First-principles data

Cs2AgGeBr5Cl in I4mm, tetragonal by r2SCAN meta-GGA → ρ 4.632 g/cm^3, average nearest-neighbor distance ⟨dNN⟩ 2.863 angstrom, unit-cell edge length a 7.695 angstrom, unit cell dimension c 10.67 angstrom, avg. NN distance at the Ge site (6 neighbors) 2.634 angstrom
Ag12AlGa5 in P-62m by r2SCAN meta-GGA → ρ 9.215 g/cm^3, average nearest-neighbor distance ⟨dNN⟩ 2.741 angstrom, average distance between Al and its 11 nearest neighbours 2.789 angstrom, average distance between Ga and its 11 nearest neighbours 2.824 angstrom